DFT-PBEsol gives the (001) surface of MgTbNi (Cmcm) (3.9 Å film) a net magnetic moment of 1.99 μB per atom.
PET-MAD-S 1.6 (machine-learned potential) predicts that potassium hexafluorobismuthate (P312) has an elastic constant C44 of 12.54 GPa, a Poisson's ratio (Hill average) of 0.314, a longitudinal speed of sound in a polycrystal of 2.219 km/s, a transverse speed of sound in a polycrystal of 1.156 km/s and an elastic Debye temperature of 142.2 K.
r²SCAN+rVV10 gives BaSrMgSb2 (Cmc2_1) a formation energy of -1.17 eV per atom.
DFT-r2SCAN gives a self-trapped hole in Hf3ZrO8 (I-42m) a trapping energy of 0.64 eV, a level above valence band of 1.90 eV, a distortion energy of 1.26 eV and a hopping barrier of 0.31 eV.
DFT-r2SCAN gives CaLaMgGa (F-43m) a unscreened plasma energy of free electrons of 3.06 eV, a lowest plasmon of 10.76 eV, a plasmonic quality −ε1/ε2 at 633 nm of 0.01, a sunlight absorbed by an opaque piece of 40 %, a daylight through a 10 nm film of 17 % and a mean interband ε2 from 800 to 2500 nm of 28.
r²SCAN+rVV10 predicts that C16H28N2O16S2 (P-1) has a hole mass (along b) of 7.6 m_e.
DFT-r2SCAN predicts that Co2RhAl3 (P4/mmm) has a plasma frequency of 4.05 eV, a rms Fermi velocity of 6.01 ×10⁵ m/s, a resistivity times mean free path of 19.2 ×10⁻¹⁶ Ω m², a lowest plasma frequency of 3.13 eV, a highest plasma frequency of 4.44 eV and a resistivity times mean free path along best axis of 15.2 ×10⁻¹⁶ Ω m².
r²SCAN+U+rVV10 predicts that Cs2PbNiCl6 (Fm-3m) has a computed band gap of 2.63 eV.
DFT-r2SCAN predicts that Cu2In (Fd-3m) has a states at the Fermi level of 0.22 per eV per atom.
DFT-r2SCAN gives ordered Hf0.5Zr0.5CoH3 (Amm2) a formation energy of -0.42 eV per atom.
r²SCAN+rVV10 predicts that C5H9DyN2O8 (C222_1) has a field gradient Vzz (N) of -5.05 ×10²¹ V/m², a field gradient's asymmetry (N) of 0.48, a quadrupole coupling size (N) of 2.49 MHz and a highest NQR line (N) of 2.17 MHz.
DFT-r2SCAN gives NbNi14Sn (P4/mmm) a net spin moment (with spin-orbit coupling) of 6.12 μB per formula unit.